Computed values

BaGa₂Po₄ (space group #97) by r2SCAN+rVV10 → mean Bader basin volume (Ba) 29.9 Å³, mean Bader basin volume (Ga) 19.0 Å³, mean Bader basin volume (Po) 46.9 Å³
PdPt₂Bi₄ (space group #12) by r2SCAN+rVV10 → reflectance (450 nm) 57 %, reflectance (550 nm) 66 %, reflectance (633 nm) 68 %, reflectance (650 nm) 69 %
RbTl₂WF₆ (space group #12) by r2SCAN+U → mean Bader charge (Rb) 0.91 e, mean Bader charge (Tl) 0.87 e, mean Bader charge (W) 2.19 e, mean Bader charge (F) -0.81 e
Mn₃Fe₄V₆O₂₄ (space group #2) by r2SCAN+U → mean Bader basin volume (Mn) 11.1 Å³, mean Bader basin volume (Fe) 7.7 Å³, mean Bader basin volume (V) 7.4 Å³, mean Bader basin volume (O) 14.8 Å³